Computed values

Task: estimate the DFT (r2SCAN) result for the magnesium zinc oxide MgZnO₂ (R3m, #160).
Answer: enthalpy of formation -2.28 eV atom⁻¹

Task: estimate the DFT (r2SCAN) result for the thallium copper titanium sulfide Tl₂Cu₂TiS₄ (P4₂/mcm, #132).
Answer: enthalpy of formation -0.83 eV atom⁻¹